We ran DFT-PBEsol on orthorhombic Fe3CoPdNi (space group Amm2) and found that its unit cell volume is 139.2 Å³ and its number of formula units Z is 2.
When triclinic Cs2Tl2Te2Se (space group P-1) is calculated with DFT (r2SCAN), the unit cell volume is 309.7 Å³ and the number of formula units Z is 1.
When orthorhombic TeCl4 (space group Pna2_1) is calculated with r2SCAN+rVV10, the unit cell volume is 586.0 Å³ and the number of formula units Z is 4.
We ran r2SCAN+rVV10 on Ce3InO (space group Pm-3m) (remark: doubtful) and found that its unit cell volume is 120.8 Å³, its number of formula units Z is 1 and its volume per atom is 24.16 Å³.